r2SCAN meta-GGA run on rhombohedral TiV3C4 in R-3m finished: cell volume (hexagonal axes, Z = 3) = 220.3 Å³, volume per atom = 9.180 Å³
r2SCAN+rVV10 run on tetragonal Cs2PtBr4 in P4/mmm finished: cell volume = 282.3 Å³, number of formula units Z = 1